tetragonal LaRbF4 (P4/mmm)
functional: r2SCANh
magnetization M: 0.00 μ_B/atom